Simulation summary

crystal	symmetry	method	result
Cr2CoIrC	C2/m	SevenNet-l3i5 (machine-learned potential)	volume of the unit cell 220.5 Å³; number of formula units Z 4
Zr3Zn3Al2	Cmcm	DFT-r2SCAN	volume of the unit cell 572.8 Å³; number of formula units Z 4
CsSc25Hf5Se32S16	P2/m	r²SCAN+rVV10	conventional cell volume (79 atoms) 2062 Å³
CaAl2HfO6	Pmn2_1	DFT-r2SCAN	cell volume V 195.8 Å³; number of formula units Z 2
HfFeSi	Pnma	DFT-PBEsol	volume of the conventional unit cell 169.3 Å³; number of atoms in the cell 12
Cr2Ni5Rh2	P-1	DFT-r2SCAN	cell volume V (9 atoms) 106.6 Å³
ScRhCuSn	F-43m	DFT-r2SCAN	unit cell volume 262.1 Å³; number of formula units Z 4; volume per atom 16.38 Å³
ordered Si0.5Ge0.5	Cm	DFT-PBE	volume of the unit cell 530.3 Å³; number of atoms in the cell 24
Mg3HgTeSe3	R3m	DFT-HSE06	volume of the unit cell (hexagonal axes) 688.0 Å³; number of formula units Z 3; volume per atom 28.67 Å³
VMoO5(OH)	P1	DFT-r2SCAN	unit cell volume 107.6 Å³; number of atoms in the cell 9
stishovite (SiO2)	P4_2/mnm	DFT-r2SCAN	unit-cell volume 46.78 Å³; number of formula units Z 2
Cs3AsSe4	Pnma	r²SCAN+rVV10	cell volume 1203 Å³; number of formula units Z 4; volume per atom 37.58 Å³